Simulation summary

formula & symmetry & theory & result \\
\hline
tetragonal ScTiNi14 & P4/mmm & r²SCAN + spin-orbit coupling & κ (magnetic hardness) 1.36; theoretical maximum energy product 42 kJ/m³; spin magnetization μ₀M 0.46 T \\
orthorhombic FeNi2Pt6 & Fmmm & r²SCAN + spin-orbit coupling & κ (magnetic hardness) 1.66; theoretical maximum energy product 97 kJ/m³; spin magnetization μ₀M 0.70 T \\
orthorhombic TiFe14Ge & Cmmm & r²SCAN + spin-orbit coupling & κ (magnetic hardness) 0.21; spin magnetization μ₀M 2.07 T \\
tetragonal MnPd5Ag2 & I4/mmm & r²SCAN + spin-orbit coupling & κ (magnetic hardness) 0.57; theoretical maximum energy product 47 kJ/m³; spin magnetization μ₀M 0.48 T \\